With GGA-PBEsol, we obtain for trigonal intermetallic FeCo3Pd2 [#164] (remark: another spin order may be lower) a total spin moment per formula unit of 8.38 μB.

With r²SCAN, we obtain for AgGa2Si2AsP4 [C2] a total spin moment per formula unit of 0.00 μB.

With r²SCAN, we obtain for monoclinic TiSnSi (titanium tin silicide) [#4] a magnetic moment per formula unit of 0.00 μB.

With r²SCAN, we obtain for monoclinic AuLa2P2O [#12] a total spin moment per formula unit of 0.00 μB.

With r2SCAN0, we obtain for hexagonal RbLi3F4 (rubidium lithium fluoride) [#190] a net magnetic moment of 0.00 μB/formula unit.

With r²SCAN, we obtain for Hg2Mo2O7 [P-1] a total spin moment of 0.00 μB/formula unit.

Calculations on SrRhPdSnSb [P4/nmm] with r²SCAN yield a net moment per formula unit of 0.00 μB.

Calculations on La3GeTe2 [I4/mmm] with r2SCAN+rVV10 yield a magnetic moment of 0.00 μB/formula unit.

With r²SCAN, we obtain for cubic perovskite CdTlF3 a net magnetic moment of 0.00 μB/formula unit.

Calculations on orthorhombic K2S3 (potassium sulfide) [#36] with r²SCAN yield a net moment per formula unit of 0.00 μB.

Calculations on Ni3O8 [R-3] with HSE06 (remark: not the ground state) yield a magnetic moment per formula unit of 4.00 μB.

With rev-vdW-DF2, we obtain for BiGe5Se6 [P21/m] a total magnetic moment of 0.00 μB per formula unit.

Calculations on monoclinic Sr3Ca2N10 (strontium calcium nitride) [#12] with GGA-PBE yield a magnetic moment of 0.00 μB per formula unit.

Calculations on Rh2TiSn [P4/mmm] with r²SCAN yield a net magnetic moment of 0.00 μB per formula unit.

Calculations on rhombohedral BiCdF6 (bismuth cadmium fluoride) [#148] with r²SCAN yield a total magnetic moment per formula unit of 0.00 μB.

With r2SCAN+rVV10, we obtain for triclinic Hg7FeAs8P8 [#1] (remark: the magnetic order is undecided) a magnetic moment of 2.28 μB per formula unit.